chalcopyrite AgGaSe2 by r²SCAN => bulk modulus 58 GPa [observed: bulk modulus 59.8 GPa (chalcopyrite)]
TaVB3 (space group #63) by GGA-PBEsol => bulk modulus 305 GPa
Ba3In2O5ClF (space group #107) by r²SCAN => bulk modulus 61 GPa
Y3Co2In (space group #123) by r²SCAN => bulk modulus 69 GPa
τ7-Fe2Al3Si3 by r²SCAN => bulk modulus 157 GPa
Sr4TiSnO8 (space group #12) by LDA+U => bulk modulus 141 GPa
Hf3Ti2PbB8 (space group #187) by r²SCAN => bulk modulus 207 GPa
BaCu3GaS4 (space group #154) by r²SCAN => bulk modulus 71 GPa